BaSr2Bi2 (space group P-3m1) | r2SCAN+rVV10 and r2SCAN | hole Fröhlich coupling constant 1.74 | stabilisation energy of the hole polaron 25 meV | average longitudinal optical (LO) phonon energy 14 meV
Sn3O4 (space group Pbam) | DFT (r2SCAN) | hole Fröhlich coupling constant 2.29 | stabilisation energy of the hole polaron 112 meV | polaron mass for holes 1.5 mₑ | average longitudinal optical (LO) phonon energy 48 meV
TlC3H2S (space group P-1) | DFT (r2SCAN) | hole Fröhlich coupling constant 3.82 | stabilisation energy of the hole polaron 58 meV | average longitudinal optical (LO) phonon energy 14 meV
Ca2MgS3 (space group Immm) | DFT (r2SCAN) | hole Fröhlich coupling constant 2.64 | stabilisation energy of the hole polaron 101 meV | polaron mass for holes 1.5 mₑ | average longitudinal optical (LO) phonon energy 36 meV
ordered Cs0.4Li0.6I (space group C2/m) | r2SCAN+rVV10 and r2SCAN | hole Fröhlich coupling constant 6.41 | average longitudinal optical (LO) phonon energy 18 meV
SrCa2SnTe4 (space group P2/m) | r2SCAN+rVV10 and r2SCAN | hole Fröhlich coupling constant 3.15 | stabilisation energy of the hole polaron 58 meV | average longitudinal optical (LO) phonon energy 18 meV
Ba4SrTe5 (space group I4/mmm) | r2SCAN+rVV10 and r2SCAN | hole Fröhlich coupling constant 2.08 | stabilisation energy of the hole polaron 38 meV | polaron mass for holes 0.99 mₑ | average longitudinal optical (LO) phonon energy 18 meV
Zn3Al2Te6 (space group R3) | r2SCAN+rVV10 and r2SCAN | hole Fröhlich coupling constant 0.830 | stabilisation energy of the hole polaron 22 meV | polaron mass for holes 0.89 mₑ | average longitudinal optical (LO) phonon energy 26 meV
NZP-type BaTi4(PO4)6 | DFT (r2SCAN) | hole Fröhlich coupling constant 11.7 | average longitudinal optical (LO) phonon energy 79 meV
BiAlSe3 (space group Ama2) | r2SCAN+rVV10 and r2SCAN | hole Fröhlich coupling constant 1.65 | stabilisation energy of the hole polaron 37 meV | polaron mass for holes 1.3 mₑ | average longitudinal optical (LO) phonon energy 22 meV
SnGeS3 (space group P21/c) | r2SCAN+rVV10 and r2SCAN | hole Fröhlich coupling constant 2.16 | stabilisation energy of the hole polaron 47 meV | polaron mass for holes 1.2 mₑ | average longitudinal optical (LO) phonon energy 21 meV
W2MoSe4S2 (space group P3m1) | r2SCAN+rVV10 and r2SCAN | hole Fröhlich coupling constant 0.022 | stabilisation energy of the hole polaron 0.77 meV | polaron mass for holes 0.95 mₑ
Cu2MoO4 (space group Fddd) | DFT (r2SCAN) | hole Fröhlich coupling constant 1.35 | stabilisation energy of the hole polaron 52 meV | polaron mass for holes 2.0 mₑ | average longitudinal optical (LO) phonon energy 38 meV
BaY2PdO5 (space group P4/mbm) | DFT (r2SCAN) | hole Fröhlich coupling constant 4.39 | stabilisation energy of the hole polaron 243 meV | average longitudinal optical (LO) phonon energy 52 meV
Mo3Se2S4 (space group P3m1) | r2SCAN+rVV10 and r2SCAN | hole Fröhlich coupling constant 0.021 | stabilisation energy of the hole polaron 0.81 meV | polaron mass for holes 0.89 mₑ